With r2SCAN, we obtain for monoclinic HgBaRb2F8 [P2/m] a V/N of 19 Å³/atom.
With r2SCAN, we obtain for orthorhombic ZnFr2Ge [Cmcm] a V/N of 41 Å³/atom.
Calculations on monoclinic ScYNa2SeS3 [Pm] with AM05 yield a V/N of 22 Å³/atom.
With r2SCAN, we obtain for GaAlTe2 [Pnma] a V/N of 30 Å³/atom.